ordered Rb$_{0.5}$Li$_{0.5}$I (No. 123) by PBEsol (remark: doubtful: the cell and its end members may not have kept one structure) => E$_{mix}$ (ref. RbI and LiI, both Fm$\bar{3}$m) 157.9 meV per atom